First-principles data

Crystal & Symmetry & System & Functional & Remark & Result \\
\hline
C$_{26}$H$_{28}$O$_4$ & P$\bar{1}$, No. 2 & - & r2SCAN+rVV10 & - & atomic volume 9 Å3/atom \\
Ba$_6$TeSe$_4$ & Cmcm, No. 63 & at 300 K & r2SCAN+rVV10 & metallic, and in good metals electrons carry most of the heat; the lattice part leaves out scattering by electrons, so may be too high & lattice contribution to the thermal conductivity 1.6 W/(m·K); phonon thermal conductivity of the isotopically pure crystal 1.6 W/(m·K); κ$_{lat}$ (grain size 100 nm) 1.2 W/(m·K); lattice component of thermal diffusivity 1.5 mm²/s; volumetric specific heat at constant volume 1.05 MJ/(m³ K); heat-capacity-weighted mean anharmonic linewidth relative to frequency (%) 1.4 \\
TiSi$_2$C$_3$ & P3m1, No. 156 & at 10 GPa & r2SCAN0 & - & theoretical band-gap energy 2.9 eV \\
V$_5$Mo & P4/mmm, No. 123 & - & r2SCAN+SOC & - & DOS within ~0.2 eV of E$_F$ 1.409 states/eV per atom \\